DFT results

When Ag3BiTe4 (Pmn21) is calculated with r2SCAN meta-GGA, the volume of the conventional unit cell (Z = 2) is 542.5 Å³ and the volume per atom is 33.91 Å³.

We ran rev-vdW-DF2 on hexagonal TiMo2TaS8 (No. 187) and found that its volume of the conventional unit cell is 222.0 Å³ and its number of atoms in the cell is 12.

When Zr2TiS3Se3 (R3) is calculated with PET-MAD-S 1.6+D3(BJ) (machine-learned potential), the volume of the conventional unit cell (hexagonal axes, 27 atoms) is 615.6 Å³ and the volume per atom is 22.80 Å³.

When tetragonal Ru4PtGa5 (No. 123) is calculated with r²SCAN+SOC, the volume of the conventional unit cell (10 atoms) is 137.0 Å³.

We ran r2SCAN meta-GGA on orthorhombic Na2ZnSe2 (No. 72) and found that its volume of the conventional unit cell (20 atoms) is 471.8 Å³.

When Cd3ZnSe2Te2 (P3m1) is calculated with DFT (PBE), the volume of the conventional unit cell is 250.7 Å³, the number of atoms in the cell is 8 and the volume per atom is 31.34 Å³.

When tetragonal ZrCuSiAs (No. 129) is calculated with DFT (PBEsol), the volume of the conventional unit cell is 126.1 Å³ and the number of formula units Z is 2.

When tetragonal NaCuZnSnS4 (No. 82) is calculated with HSEsol, the volume of the conventional unit cell (16 atoms) is 346.9 Å³.

We ran DFT (PBE) on tetragonal CsMn2P2 (No. 139) and found that its volume of the conventional unit cell is 215.0 Å³ and its number of atoms in the cell is 10.

When tetragonal SrAg2Si2 (No. 139) is calculated with rev-vdW-DF2, the volume of the conventional unit cell (10 atoms) is 203.5 Å³.

We ran DFT-LDA on tetragonal Pd2GeSi (No. 99) and found that its volume of the conventional unit cell is 58.00 Å³, its number of atoms in the cell is 4 and its volume per atom is 14.50 Å³.

We ran PET-OMat-S (machine-learned potential) on orthorhombic IrRuSi2 (No. 31) and found that its volume of the conventional unit cell (8 atoms) is 111.0 Å³ and its volume per atom is 13.88 Å³.